Calculated properties

optB88-vdW run on intermetallic TaAl (P4/mmm) finished: resistivity times mean free path, ρλ (in the basal plane) = 15.62 10⁻¹⁶ Ω m², resistivity times mean free path, ρλ (along c) = 9.667 10⁻¹⁶ Ω m²
PBEsol run on AuCu I finished: resistivity times mean free path, ρλ (in the basal plane) = 8.038 10⁻¹⁶ Ω m², resistivity times mean free path, ρλ (along c) = 8.713 10⁻¹⁶ Ω m²
PBEsol run on yttrium diboride (I4/mmm) finished: resistivity times mean free path, ρλ (in the basal plane) = 12.17 10⁻¹⁶ Ω m², resistivity times mean free path, ρλ (along c) = 6.385 10⁻¹⁶ Ω m²
PBEsol run on Cu (Fm-3m), -1.6% biaxial strain in the (001) plane finished: resistivity times mean free path, ρλ (in the basal plane) = 6.496 10⁻¹⁶ Ω m², resistivity times mean free path, ρλ (along c) = 6.374 10⁻¹⁶ Ω m², energy relative to the unstrained cell = 2.890 meV/atom, mean in-plane stress, positive in tension = -2.834 GPa
LDA run on intermetallic PtCuAl (P3m1) finished: resistivity times mean free path, ρλ (in the basal plane) = 8.281 10⁻¹⁶ Ω m², resistivity times mean free path, ρλ (along c) = 7.558 10⁻¹⁶ Ω m²
optB88-vdW run on alpha-Ti (P63/mmc), at 1.5 GPa finished: resistivity times mean free path, ρλ (in the basal plane) = 12.46 10⁻¹⁶ Ω m², resistivity times mean free path, ρλ (along c) = 9.840 10⁻¹⁶ Ω m²
WC run on PdTe2 (P-3m1), +1.6% biaxial strain in the (0001) plane finished: resistivity times mean free path, ρλ (in the basal plane) = 11.71 10⁻¹⁶ Ω m², resistivity times mean free path, ρλ (along c) = 14.33 10⁻¹⁶ Ω m², energy relative to the unstrained cell = 4.385 meV/atom, mean in-plane stress, positive in tension = 1.736 GPa
r2SCAN run on TiRuPtSi2 (titanium ruthenium platinum silicide) (I-4m2) finished: resistivity times mean free path, ρλ (in the basal plane) = 15.78 10⁻¹⁶ Ω m², resistivity times mean free path, ρλ (along c) = 9.140 10⁻¹⁶ Ω m², Poisson's ratio (Hill average) = 0.335, longitudinal speed of sound in a polycrystal = 5.811 km/s, transverse speed of sound in a polycrystal = 2.895 km/s, elastic Debye temperature = 391.4 K
PBEsol run on Pd2CuSb (palladium copper antimonide) (P3m1) finished: resistivity times mean free path, ρλ (in the basal plane) = 10.19 10⁻¹⁶ Ω m², resistivity times mean free path, ρλ (along c) = 19.00 10⁻¹⁶ Ω m²
PBEsol run on NbC (P63/mmc), on the lattice of NbN finished: resistivity times mean free path, ρλ (in the basal plane) = 9.956 10⁻¹⁶ Ω m², resistivity times mean free path, ρλ (along c) = 5.135 10⁻¹⁶ Ω m², Poisson's ratio (Hill average) = 0.328, longitudinal speed of sound in a polycrystal = 8.333 km/s, transverse speed of sound in a polycrystal = 4.215 km/s, elastic Debye temperature = 643.8 K [experiment: unstrained NbC (NaCl type, Fm-3m): Debye temperature 761 K (calorimetric); unstrained NbC (cubic, Fm-3m): Poisson's ratio 0.22 (293 K)]
r2SCAN run on intermetallic NiCuAl3 (P3m1) finished: resistivity times mean free path, ρλ (in the basal plane) = 13.64 10⁻¹⁶ Ω m², resistivity times mean free path, ρλ (along c) = 18.54 10⁻¹⁶ Ω m², Poisson's ratio (Hill average) = 0.215, longitudinal speed of sound in a polycrystal = 7.293 km/s, transverse speed of sound in a polycrystal = 4.394 km/s, elastic Debye temperature = 600.4 K
r2SCAN run on purple plague (AuAl2) (Fm-3m), +1% biaxial strain in the (001) plane finished: resistivity times mean free path, ρλ (in the basal plane) = 10.00 10⁻¹⁶ Ω m², resistivity times mean free path, ρλ (along c) = 10.57 10⁻¹⁶ Ω m², energy relative to the unstrained cell = 1.495 meV/atom, mean in-plane stress, positive in tension = 1.302 GPa
PBEsol run on TiNbC (titanium niobium carbide) (P3m1) finished: resistivity times mean free path, ρλ (in the basal plane) = 8.067 10⁻¹⁶ Ω m², resistivity times mean free path, ρλ (along c) = 9.632 10⁻¹⁶ Ω m²
PBE run on intermetallic TiPd2 (I4/mmm) finished: resistivity times mean free path, ρλ (in the basal plane) = 9.170 10⁻¹⁶ Ω m², resistivity times mean free path, ρλ (along c) = 21.68 10⁻¹⁶ Ω m²
PBE run on fcc Ir (Fm-3m), +3% biaxial strain in the (001) plane, other dimensions held finished: resistivity times mean free path, ρλ (in the basal plane) = 3.717 10⁻¹⁶ Ω m², resistivity times mean free path, ρλ (along c) = 3.985 10⁻¹⁶ Ω m²
r2SCAN run on 1T-lithium titanium disulfide finished: resistivity times mean free path, ρλ (in the basal plane) = 10.45 10⁻¹⁶ Ω m², resistivity times mean free path, ρλ (along c) = 78.92 10⁻¹⁶ Ω m²
PBE run on V (Im-3m), +1.5% uniaxial strain along [001], other dimensions held finished: resistivity times mean free path, ρλ (in the basal plane) = 3.519 10⁻¹⁶ Ω m², resistivity times mean free path, ρλ (along c) = 3.593 10⁻¹⁶ Ω m², energy relative to the unstrained cell = 2.161 meV/atom, uniaxial stress, positive in tension = 3.640 GPa
r2SCAN run on Ag2InGe (silver indium germanide) (P4/mmm) finished: resistivity times mean free path, ρλ (in the basal plane) = 8.761 10⁻¹⁶ Ω m², resistivity times mean free path, ρλ (along c) = 11.42 10⁻¹⁶ Ω m²
r2SCAN run on HfRuPdSi2 (hafnium ruthenium palladium silicide) (I-4m2) finished: resistivity times mean free path, ρλ (in the basal plane) = 16.47 10⁻¹⁶ Ω m², resistivity times mean free path, ρλ (along c) = 9.036 10⁻¹⁶ Ω m², Poisson's ratio (Hill average) = 0.303, longitudinal speed of sound in a polycrystal = 5.775 km/s, transverse speed of sound in a polycrystal = 3.071 km/s, elastic Debye temperature = 411.7 K
r2SCAN run on HfTaC2 (hafnium tantalum carbide) (P-3m1) finished: resistivity times mean free path, ρλ (in the basal plane) = 13.55 10⁻¹⁶ Ω m², resistivity times mean free path, ρλ (along c) = 12.06 10⁻¹⁶ Ω m²
WC run on γ-TiAl (P4/mmm) finished: resistivity times mean free path, ρλ (in the basal plane) = 8.046 10⁻¹⁶ Ω m², resistivity times mean free path, ρλ (along c) = 10.19 10⁻¹⁶ Ω m²
WC run on palladium, +1.5% biaxial strain in the (001) plane finished: resistivity times mean free path, ρλ (in the basal plane) = 4.086 10⁻¹⁶ Ω m², resistivity times mean free path, ρλ (along c) = 4.213 10⁻¹⁶ Ω m², energy relative to the unstrained cell = 2.936 meV/atom, mean in-plane stress, positive in tension = 1.939 GPa
PBEsol run on rock-salt titanium monocarbide (Fm-3m), +0.8% biaxial strain in the (001) plane finished: resistivity times mean free path, ρλ (in the basal plane) = 23.32 10⁻¹⁶ Ω m², resistivity times mean free path, ρλ (along c) = 23.99 10⁻¹⁶ Ω m², energy relative to the unstrained cell = 2.337 meV/atom, mean in-plane stress, positive in tension = 4.707 GPa
PBEsol run on C11b TaNi2 finished: resistivity times mean free path, ρλ (in the basal plane) = 12.13 10⁻¹⁶ Ω m², resistivity times mean free path, ρλ (along c) = 15.12 10⁻¹⁶ Ω m²
r2SCAN run on Nb3CN2 (I4/mmm) finished: resistivity times mean free path, ρλ (in the basal plane) = 4.905 10⁻¹⁶ Ω m², resistivity times mean free path, ρλ (along c) = 13.45 10⁻¹⁶ Ω m², Poisson's ratio (Hill average) = 0.258, longitudinal speed of sound in a polycrystal = 7.986 km/s, transverse speed of sound in a polycrystal = 4.559 km/s, elastic Debye temperature = 678.9 K
PBEsol run on ZrNbN (zirconium niobium nitride) (P3m1), on the lattice of ZrWN finished: resistivity times mean free path, ρλ (in the basal plane) = 24.07 10⁻¹⁶ Ω m², resistivity times mean free path, ρλ (along c) = 19.36 10⁻¹⁶ Ω m²
PBE run on PtCoSe2 (platinum cobalt selenide) (R-3m) finished: resistivity times mean free path, ρλ (in the basal plane) = 11.78 10⁻¹⁶ Ω m², resistivity times mean free path, ρλ (along c) = 14.44 10⁻¹⁶ Ω m²
PBEsol run on intermetallic NiAgCu2 (I4/mmm) finished: resistivity times mean free path, ρλ (in the basal plane) = 10.08 10⁻¹⁶ Ω m², resistivity times mean free path, ρλ (along c) = 7.810 10⁻¹⁶ Ω m², Poisson's ratio (Hill average) = 0.357, longitudinal speed of sound in a polycrystal = 4.898 km/s, transverse speed of sound in a polycrystal = 2.309 km/s, elastic Debye temperature = 334.4 K
r2SCAN run on TaWSi (tantalum tungsten silicide) (P3m1) finished: resistivity times mean free path, ρλ (in the basal plane) = 11.83 10⁻¹⁶ Ω m², resistivity times mean free path, ρλ (along c) = 9.654 10⁻¹⁶ Ω m²
r2SCAN run on β-Sn (I41/amd) finished: resistivity times mean free path, ρλ (in the basal plane) = 8.310 10⁻¹⁶ Ω m², resistivity times mean free path, ρλ (along c) = 9.193 10⁻¹⁶ Ω m²
vdW-DF-cx run on body-centered cubic elemental rubidium, +0.8% biaxial strain in the (111) plane finished: resistivity times mean free path, ρλ (in the basal plane) = 21.95 10⁻¹⁶ Ω m², resistivity times mean free path, ρλ (along c) = 22.14 10⁻¹⁶ Ω m², energy relative to the unstrained cell = 0.229 meV/atom, mean in-plane stress, positive in tension = 0.082 GPa
r2SCAN run on intermetallic RuRhAl2 (P4/mmm), 1 + 1 superlattice finished: resistivity times mean free path, ρλ (in the basal plane) = 10.10 10⁻¹⁶ Ω m², resistivity times mean free path, ρλ (along c) = 11.84 10⁻¹⁶ Ω m², Poisson's ratio (Hill average) = 0.260, longitudinal speed of sound in a polycrystal = 6.882 km/s, transverse speed of sound in a polycrystal = 3.920 km/s, elastic Debye temperature = 548.7 K